First-principles data

With DFT-r2SCAN, we obtain for Cu6NaSe4 (No. 166) a λ at the reflectance dip of 450 nm and a reflectivity at the bottom of the spectral dip of 21 %.
With DFT-r2SCAN, we obtain for NiYSb2 (No. 129) a λ at the reflectance dip of 570 nm and a reflectivity at the bottom of the spectral dip of 42 %.
Calculations on PtY4AsSe2 (No. 10) with DFT-r2SCAN yield a λ at the reflectance dip of 670 nm and a reflectivity at the bottom of the spectral dip of 17 %.
With r2SCAN+rVV10, we obtain for C20H20F6O4PS8 (No. 2) a λ at the reflectance dip of 670 nm and a reflectivity at the bottom of the spectral dip of 6 %.
With DFT-r2SCAN, we obtain for Rh4Ag3CaO12 (No. 204) a λ at the reflectance dip of 410 nm and a reflectivity at the bottom of the spectral dip of 31 %.
With DFT-r2SCAN, we obtain for Cd3Ce (No. 225) a λ at the reflectance dip of 460 nm and a reflectivity at the bottom of the spectral dip of 47 %.
With DFT-r2SCAN, we obtain for Rh2TiAl (Fm-3m) a λ at the reflectance dip of 500 nm and a reflectivity at the bottom of the spectral dip of 39 %.
With DFT-r2SCAN, we obtain for AuPt3Sc4 (No. 166) a λ at the reflectance dip of 440 nm and a reflectivity at the bottom of the spectral dip of 17 %.
Calculations on SrMgPd2Si2 (P-3m1) with DFT-r2SCAN yield a λ at the reflectance dip of 410 nm and a reflectivity at the bottom of the spectral dip of 27 %.
With DFT-r2SCAN, we obtain for Al2Zn3Sr (No. 191) a λ at the reflectance dip of 580 nm and a reflectivity at the bottom of the spectral dip of 65 %.
Calculations on Sc8Rh (I4/mmm) with DFT-r2SCAN yield a λ at the reflectance dip of 420 nm and a reflectivity at the bottom of the spectral dip of 35 %.
With DFT-r2SCAN, we obtain for Zn3Mg2Ge (No. 166) a λ at the reflectance dip of 460 nm and a reflectivity at the bottom of the spectral dip of 71 %.